Simulation summary

Crystal, Symmetry, System, Theory, Remark, Result
Er2Os3Ga10, P4/mbm, -, r²SCAN, 4f levels left out, formation energy relative to the convex hull 0.0 meV atom⁻¹; density of states at the Fermi energy 0.19 per eV per atom; γ_band 6.8 mJ/(mol K²); density 10.8 g/cc; SOC-corrected formation energy -0.489 eV per atom
Ba3Sr12Mg, P4/mmm, -, r²SCAN, -, formation energy relative to the convex hull 46 meV atom⁻¹; cohesive energy 1.81 eV per atom; density of states at the Fermi energy 1.17 per eV per atom; γ_band 44.0 mJ/(mol K²); density 2.77 g/cc
Sc4Zr2Ga3N3, "C2/c, monoclinic", -, r²SCAN, -, formation energy relative to the convex hull 120 meV atom⁻¹; cohesive energy 5.52 eV per atom; density of states at the Fermi energy 0.37 per eV per atom; γ_band 10.6 mJ/(mol K²); density 5.35 g/cc
CaGa2O4 (monocalcium gallate), "P2_1/c, monoclinic", -, r²SCAN, -, vibrational entropy at 50 K 9.8 J/(mol K); vibrational entropy at 100 K 37.8 J/(mol K); vibrational entropy at 200 K 94.5 J/(mol K); vibrational entropy at 298 K 142.1 J/(mol K); vibrational entropy at 600 K 246.4 J/(mol K); vibrational entropy at 1000 K 331.1 J/(mol K)
Cu3PS4, I-42m, -, r²SCAN, -, C_V at 50 K 48.0 J/(mol K); C_V at 100 K 99.2 J/(mol K); C_V at 200 K 155.2 J/(mol K); C_V at 298 K 176.8 J/(mol K); C_V at 600 K 192.8 J/(mol K); C_V at 1000 K 197.6 J/(mol K)
Ca2CoNi3, "C2/m, monoclinic", -, PBEsol+DMFT, -, linear specific heat coefficient γ 22.194 mJ/(mol K²)
ErRh3B2, P6/mmm, -, r²SCAN, -, formation energy relative to the convex hull 0.0 meV atom⁻¹; density of states at the Fermi energy 0.36 per eV per atom; γ_band 5.10 mJ/(mol K²); density 10.65 g/cc
CuHfN2, "I4_1/amd, tetragonal", -, PBEsol+DMFT, -, linear specific heat coefficient γ 3.380 mJ/(mol K²)
LaCoSn5, P4/mmm, -, r²SCAN, -, formation energy relative to the convex hull 85 meV atom⁻¹; cohesive energy 3.80 eV per atom; density of states at the Fermi energy 0.41 per eV per atom; γ_band 6.79 mJ/(mol K²); density 7.75 g/cc; SOC-corrected formation energy -0.234 eV per atom
CsCl-type YAg, -, -, GGA-PBEsol, -, average linear thermal expansion coefficient at 300 K 13.27 ppm/K; Grüneisen γ(300 K) 1.670; heat capacity C_p at 300 K 50.90 J/(mol K); entropy at 298.15 K 93.96 J/(mol K)
V2CrCo, P4/mmm, "(110) surface, 8.1 Å film", PBEsol+DMFT, -, linear specific heat coefficient γ 18.272 mJ/(mol K²)
CrMnPd14, P4/mmm, -, r²SCAN, -, formation energy relative to the convex hull 2 meV atom⁻¹; cohesive energy 4.15 eV per atom; density of states at the Fermi energy 1.17 per eV per atom; γ_band 44.2 mJ/(mol K²); density 11.16 g/cc